{"formula": "quartz (SiO2)", "sg": "P3221, no. 154", "case": "Mg–H defect pair (Mg_Si–H_i)", "xc": "hybrid DFT (HSE06)", "remark": "the host may rearrange around Mg_Si(0)", "pairing energy (energy cost of separating the pair) for neutral defects [eV]": 5.84}
{"formula": "ferroelectric orthorhombic HfO2", "case": "La–Mg defect pair (La_Hf–Mg_Hf)", "xc": "hybrid DFT (HSE06)", "remark": "the host may rearrange around La_Hf–Mg_Hf(+1); the host may rearrange around Mg_Hf(+1)", "pairing energy (energy cost of separating the pair) for (La_Hf–Mg_Hf)[+] from La_Hf[0] + Mg_Hf[+] [eV]": 1.06}